{"compound": "Mg₄V₂O₉", "space_group": "P3̄c1, No. 165", "method": "a fit to the RPA's screening (on r²SCAN's bands)", "screening parameter [Å⁻¹]": 1.41}